DFT results

LDA predicts that 2H β-gallium selenide has a unit cell volume of 188.6 Å³, a number of atoms in the cell of 8 and a volume per atom of 23.58 Å³.
vdW-DF-C09 gives TaInO$_{2}$ (R-3m) a unit cell volume (hexagonal axes, 12 atoms) of 173.5 Å³.
SevenNet-l3i5 (machine-learned potential) gives V3Cr3Sb2 (R32) a volume of the conventional unit cell (hexagonal axes) of 335.2 Å³, a number of formula units Z of 3 and a volume per atom of 13.97 Å³.
r2SCAN gives GaAl$_{2}$In$_{2}$BP$_{6}$ (Cm) a cell volume V of 488.5 Å³ and a number of atoms in the cell of 24.
PBEsol gives Co$_{3}$SeSi$_{2}$S (R3m) a unit cell volume (hexagonal axes) of 269.7 Å³ and a number of atoms in the cell of 21.
PBEsol predicts that Zn$_{2}$Ni$_{3}$As (R-3m) has a volume of the conventional unit cell (hexagonal axes, Z = 3) of 223.7 Å³.
r2SCAN predicts that copper disulfide (CuS$_{2}$) (Pnnm) has a unit cell volume (6 atoms) of 98.22 Å³.
PET-OMat-S (machine-learned potential) predicts that Mg6PtAg (I4/mmm) has a unit cell volume of 312.1 Å³ and a number of atoms in the cell of 16.